Calculated properties

## Hf3NbO8 in P-4m2
MACE-MPA-0 (machine-learned potential) results
cell volume V: 134.2 Å³
number of formula units Z: 1

## Cd3PtGa3Ge2 in No. 189
r²SCAN results
cell volume V: 171.7 Å³
number of atoms in the cell: 9

## Cd3BeTe4 in No. 121
r2SCAN+rVV10 results
cell volume V: 496.8 Å³
number of formula units Z: 2

## CuGa2O4 in No. 141
r2SCAN+U results
cell volume V: 285.9 Å³
number of formula units Z: 4
volume per atom: 10.21 Å³

## Ba2GaNbO6 in No. 225
r²SCAN results
cell volume V (40 atoms): 525.2 Å³

## Ge2SSe in No. 11
rev-vdW-DF2 results
cell volume V: 178.2 Å³
number of formula units Z: 2
volume per atom: 22.28 Å³

## InBiO4 in Cmmm
GGA-PBEsol results
cell volume V: 161.6 Å³
number of atoms in the cell: 12

## HfC in No. 186
GGA-PBEsol results
cell volume V (8 atoms): 113.8 Å³